Compound; Space group; Case; Functional; Result
dilithium tungstate-IV; -; (001)-oriented surface, t_film = 12.5 Å; HSE06; "mean nearest-neighbour distance 1.853 Å; z_max − z_min of the slab's atomic positions 12.01 Å; minimum nearest-neighbour distance 1.766 Å"
CdZnPb2As4; I-4; fixed CdZnPb2Sb4 cell; r²SCAN; "mean nearest-neighbour distance 2.755 Å; mean distance d_avg of the 4 nearest atoms from the As site 2.830 Å"
PdAuIn; I4mm; uniaxial ε_[001] = -2.25%, ε⊥ = 0; r²SCAN; "mean nearest-neighbour distance 2.822 Å; shortest Au–X distance (X in the first shell) 2.841 Å; maximum first-shell bond length around gold 2.863 Å"
Ba2MgCrO6; I4/mmm; fixed Sr2MgCrO6 cell; GGA-PBEsol; "mean nearest-neighbour distance 2.015 Å; mean distance d_avg of the 12 nearest atoms from the Ba site 2.721 Å"
Nb2CSe2; R-3m; fixed Nb2CS2 cell; r2SCAN+D3(BJ); "mean nearest-neighbour distance 2.364 Å; mean distance d_avg of the 3 nearest atoms from the Se site 2.586 Å"
Sc4Au2AgGa; R-3m; (11-20) surface, 9.5 Å film; r²SCAN; "mean nearest-neighbour distance 2.810 Å; z_max − z_min of the slab's atomic positions 7.366 Å; minimum nearest-neighbour distance 2.727 Å"
BaNiSn2Ge; I4mm; fixed SrNiSn2Ge cell; r²SCAN; "mean nearest-neighbour distance 2.640 Å; mean distance d_avg of the 17 nearest atoms from the Ba site 3.515 Å"
CdAlAsSe; R3m; fixed ZnAlAsSe cell; r²SCAN; "mean nearest-neighbour distance 2.393 Å; mean distance d_avg of the 4 nearest atoms from the Cd site 2.541 Å"
C4H10N4O2; P21/c; applied [010]–[001] shear of +5.4%; HSE06+D3; "mean nearest-neighbour distance 1.085 Å; shortest H–X distance (X in the first shell) 0.991 Å; maximum first-shell bond length around hydrogen 1.094 Å"
Zn2HgSTe2; Imm2; fixed Cd2HgSTe2 cell; r²SCAN; "mean nearest-neighbour distance 2.689 Å; mean distance d_avg of the 4 nearest atoms from the Zn site 2.710 Å"
KBiTe2; R-3m; (10-10)-oriented surface, t_film = 5.2 Å; r²SCAN; "mean nearest-neighbour distance 3.094 Å; z_max − z_min of the slab's atomic positions 4.029 Å; minimum nearest-neighbour distance 2.839 Å"
Ag3Sn; Fm-3m; fixed Pd3Sn cell; r²SCAN; "mean nearest-neighbour distance 2.758 Å; mean distance d_avg of the 8 nearest atoms from the Ag site 2.758 Å"
Fe3Pt4Ni2; C2/m; (100)-oriented surface, t_film = 7.8 Å; r²SCAN; "mean nearest-neighbour distance 2.507 Å; z_max − z_min of the slab's atomic positions 6.456 Å; minimum nearest-neighbour distance 2.407 Å"
K4ZnSb2; R-3m; under biaxial strain of +2% in the (10-10) plane, other dimensions fixed; r²SCAN; "mean nearest-neighbour distance 3.145 Å; shortest Zn–X distance (X in the first shell) 2.488 Å; maximum first-shell bond length around zinc 2.488 Å"
SrPdP; I41md; (100)-oriented surface, t_film = 8.4 Å; r²SCAN; "mean nearest-neighbour distance 2.585 Å; z_max − z_min of the slab's atomic positions 6.566 Å; minimum nearest-neighbour distance 2.301 Å"
Au3AgCu2; P4/mmm; fixed Pd3AgCu2 cell; r²SCAN; "mean nearest-neighbour distance 2.614 Å; mean first-shell distance at the Au site 2.745 Å"
Ti3C2O; C2/m; (010)-oriented surface, t_film = 13.6 Å; r²SCAN; "mean nearest-neighbour distance 2.079 Å; z_max − z_min of the slab's atomic positions 12.21 Å; minimum nearest-neighbour distance 2.016 Å"
NiIrCu6; P4/mmm; under biaxial strain of +2% in the (001) plane, other dimensions fixed; r²SCAN; "mean nearest-neighbour distance 2.548 Å; shortest Ni–X distance (X in the first shell) 2.530 Å; maximum first-shell bond length around nickel 2.631 Å"
Y3GeTe2; C2/m; (010)-oriented surface, t_film = 19.0 Å; r²SCAN; "mean nearest-neighbour distance 2.934 Å; z_max − z_min of the slab's atomic positions 17.34 Å; minimum nearest-neighbour distance 2.863 Å"
BaMgAu; P4/nmm; (101)-oriented surface, t_film = 15.9 Å; r²SCAN; "mean nearest-neighbour distance 2.950 Å; z_max − z_min of the slab's atomic positions 14.90 Å; minimum nearest-neighbour distance 2.641 Å"
MgZn2S2Te; P3m1; fixed CdZn2S2Te cell; r²SCAN; "mean nearest-neighbour distance 2.456 Å; mean distance d_avg of the 4 nearest atoms from the Mg site 2.493 Å"
HfW2TiO8; Immm; (001)-oriented surface, t_film = 6.9 Å; r²SCAN; "mean nearest-neighbour distance 1.943 Å; z_max − z_min of the slab's atomic positions 6.930 Å; minimum nearest-neighbour distance 1.850 Å"
RbNa2CuO2; I4/mmm; fixed CsNa2CuO2 cell; r²SCAN; "mean nearest-neighbour distance 2.231 Å; mean distance d_avg of the 22 nearest atoms from the Rb site 3.469 Å"
Pb5Se4Te; Immm; (001)-oriented surface, t_film = 10.9 Å; r²SCAN; "mean nearest-neighbour distance 2.970 Å; z_max − z_min of the slab's atomic positions 8.857 Å; minimum nearest-neighbour distance 2.924 Å"